Calculations on MoRh₃Ga₂ in P4/mmm with PET-OMat-S (machine-learned potential) yield a unit cell volume (6 atoms) of 85.29 Å³.
With PBEsol, we obtain for Cu3Se2Cl2 in I213 a unit cell volume of 606.2 Å³ and a number of atoms in the cell of 28.
With PBE, we obtain for ordered PtPdGe₀.₅Si₁.₅ in Pm a unit cell volume of 125.0 Å³ and a number of atoms in the cell of 8.
With PET-OMat-S (machine-learned potential), we obtain for FeGa3 in P42/mnm a unit cell volume of 257.1 Å³, a number of formula units Z of 4 and a volume per atom of 16.07 Å³.
Calculations on CaSb2 in Cmcm with MACE-MPA-0 (machine-learned potential) yield a unit cell volume (Z = 4) of 353.9 Å³ and a volume per atom of 29.49 Å³.
Calculations on Pb2CaNSb in P4/mmm with OFR2 yield a unit cell volume (5 atoms) of 120.5 Å³.
Calculations on MoNbTe₄ in P6̄m2 with rVV10 yield a unit cell volume of 163.6 Å³ and a number of formula units Z of 1.
Calculations on Bi2SSeTe in R3m with PBE+D3(BJ) yield a unit cell volume (hexagonal axes, Z = 3) of 434.4 Å³.
Calculations on NiAl₄ in R3̄m with LDA yield a unit cell volume (hexagonal axes) of 212.3 Å³, a number of formula units Z of 3 and a volume per atom of 14.15 Å³.
Calculations on GaAlO₃ in R3c with PBE yield a unit cell volume (hexagonal axes, Z = 6) of 281.1 Å³.
Calculations on bcc Fe in Im-3m with PET-OMat-S (machine-learned potential) yield a unit cell volume of 22.77 Å³ and a number of atoms in the cell of 2.
With SevenNet-0 (machine-learned potential), we obtain for Ni₄NbV₃ in I4/mmm a unit cell volume of 202.4 Å³, a number of formula units Z of 2 and a volume per atom of 12.65 Å³.
Calculations on Hf₂NiGa₃ in R3̄m with HSE06 yield a unit cell volume (hexagonal axes, Z = 3) of 286.3 Å³ and a volume per atom of 15.91 Å³.
Calculations on Ca₂Sc₅As₅S₂ in I4/mmm with r2SCAN yield a unit cell volume (Z = 2) of 593.6 Å³.
Calculations on Nb₃HfCN₃ in I4mm with HSE06 yield a unit cell volume of 174.7 Å³ and a number of formula units Z of 2.
Calculations on Ti2N in R-3m with OFR2 yield a unit cell volume (hexagonal axes, Z = 3) of 110.9 Å³.
Calculations on Ca₂PdAl₁₂ in P4/nbm with r2SCAN yield a unit cell volume (Z = 2) of 589.2 Å³.
Calculations on Ca₂PtSe in P4/mmm with PET-MAD-S 1.6+D3(BJ) (machine-learned potential) yield a unit cell volume (4 atoms) of 98.94 Å³.
With SevenNet-0 (machine-learned potential), we obtain for NaCl-type scandium monosulfide a unit cell volume (8 atoms) of 142.5 Å³.
With r2SCAN, we obtain for CaLaPd₆ in P6̄m2 a unit cell volume (8 atoms) of 144.4 Å³.
Calculations on ordered CdSe₀.₄Te₀.₆ in I4̄m2 with r2SCAN yield a unit cell volume of 652.5 Å³ and a number of atoms in the cell of 20.
With HSEsol, we obtain for NaPt₂Au₃O₆ in C2/m a unit cell volume (24 atoms) of 306.2 Å³.
With PBEsol, we obtain for Pd₅Bi in Cmme a unit cell volume (Z = 4) of 383.6 Å³ and a volume per atom of 15.98 Å³.
With r2SCAN+rVV10, we obtain for cubic zirconium monophosphide a unit cell volume (Z = 4) of 147.1 Å³ and a volume per atom of 18.39 Å³.